Calculated properties

r2SCAN+rVV10 run on GdBrF [R3m] finished: volume of the conventional unit cell (hexagonal axes) = 198.1 Å³, number of formula units Z = 3
MACE-MPA-0 (machine-learned potential) run on orthorhombic Ag3Au [Pmmn, #59] finished: volume of the conventional unit cell (8 atoms) = 144.0 Å³